r²SCAN predicts that tetragonal MnAl2 in P4/mmm has a current spin polarisation (positive for majority spin) of 0.00 %, a smallest principal plasma frequency of 3.61 eV, a highest Drude plasma frequency along any direction of 4.03 eV, an electron mean free path–resistivity product λρ_0 of 14.1 10⁻¹⁶ Ω m², a resistivity–mean free path product along the most favorable axis of 13.6 10⁻¹⁶ Ω m² and a resistivity–mean free path product along the least favorable axis of 15.1 10⁻¹⁶ Ω m².

r²SCAN gives AcPt2In4 in Pnma a current spin polarisation (positive for majority spin) of 0.00 %, a smallest principal plasma frequency of 2.46 eV, a highest Drude plasma frequency along any direction of 5.51 eV, an electron mean free path–resistivity product λρ_0 of 20.8 10⁻¹⁶ Ω m², a resistivity–mean free path product along the most favorable axis of 11.1 10⁻¹⁶ Ω m² and a resistivity–mean free path product along the least favorable axis of 45.2 10⁻¹⁶ Ω m².

r²SCAN gives CsRh2P2 in I4/mmm a current spin polarisation (positive for majority spin) of 0.00 %, a smallest principal plasma frequency of 1.12 eV, a highest Drude plasma frequency along any direction of 4.07 eV, an electron mean free path–resistivity product λρ_0 of 26.4 10⁻¹⁶ Ω m², a resistivity–mean free path product along the most favorable axis of 18.3 10⁻¹⁶ Ω m² and a resistivity–mean free path product along the least favorable axis of 242.2 10⁻¹⁶ Ω m².

r²SCAN predicts that tetragonal LiNiPdSb in P4/nmm has a current spin polarisation (positive for majority spin) of 0.00 %, a smallest principal plasma frequency of 5.38 eV, a highest Drude plasma frequency along any direction of 6.04 eV, an electron mean free path–resistivity product λρ_0 of 9.9 10⁻¹⁶ Ω m², a resistivity–mean free path product along the most favorable axis of 9.2 10⁻¹⁶ Ω m² and a resistivity–mean free path product along the least favorable axis of 11.6 10⁻¹⁶ Ω m².

r²SCAN gives MgTaN2 in I41/amd a current spin polarisation (positive for majority spin) of 0.00 %, a smallest principal plasma frequency of 2.83 eV, a highest Drude plasma frequency along any direction of 6.47 eV, an electron mean free path–resistivity product λρ_0 of 12.8 10⁻¹⁶ Ω m², a resistivity–mean free path product along the most favorable axis of 9.5 10⁻¹⁶ Ω m² and a resistivity–mean free path product along the least favorable axis of 41.9 10⁻¹⁶ Ω m².

r²SCAN gives hexagonal NaNi6Ge4 in P-6m2 a current spin polarisation (positive for majority spin) of 0.00 %, a smallest principal plasma frequency of 2.83 eV, a highest Drude plasma frequency along any direction of 3.99 eV, an electron mean free path–resistivity product λρ_0 of 19.7 10⁻¹⁶ Ω m², a resistivity–mean free path product along the most favorable axis of 13.4 10⁻¹⁶ Ω m² and a resistivity–mean free path product along the least favorable axis of 25.8 10⁻¹⁶ Ω m².

r²SCAN predicts that Sr3Nb5O15 in C2/m has a current spin polarisation (positive for majority spin) of 0.00 %, a smallest principal plasma frequency of 2.55 eV, a highest Drude plasma frequency along any direction of 2.58 eV, an electron mean free path–resistivity product λρ_0 of 35.1 10⁻¹⁶ Ω m², a resistivity–mean free path product along the most favorable axis of 34.1 10⁻¹⁶ Ω m² and a resistivity–mean free path product along the least favorable axis of 36.2 10⁻¹⁶ Ω m².

r²SCAN gives CuS2 in R3m a current spin polarisation (positive for majority spin) of 0.00 %, a smallest principal plasma frequency of 3.67 eV, a highest Drude plasma frequency along any direction of 4.13 eV, an electron mean free path–resistivity product λρ_0 of 15.5 10⁻¹⁶ Ω m², a resistivity–mean free path product along the most favorable axis of 14.7 10⁻¹⁶ Ω m² and a resistivity–mean free path product along the least favorable axis of 17.3 10⁻¹⁶ Ω m².

r²SCAN gives tetragonal Cu3Ga5Al3 in I4mm a current spin polarisation (positive for majority spin) of 0.00 %, a smallest principal plasma frequency of 4.43 eV, a highest Drude plasma frequency along any direction of 7.86 eV, an electron mean free path–resistivity product λρ_0 of 11.0 10⁻¹⁶ Ω m², a resistivity–mean free path product along the most favorable axis of 8.7 10⁻¹⁶ Ω m² and a resistivity–mean free path product along the least favorable axis of 23.3 10⁻¹⁶ Ω m².